Computed values

r2SCAN+rVV10 with HSE06 band edges predicts that In2Se3-tet on Bi2Se3 (remark: unreliable, as it has next to no gap; this method failed a lab check: barrier for holes) has a VBM of Bi2Se3 relative to In2Se3-tet of -0.827 eV.
r2SCAN+rVV10 with HSE06 band edges gives InOCl/HfNCl bilayer (remark: this method failed a lab check: barrier for holes) a VBM of HfNCl relative to InOCl of 1.26 eV.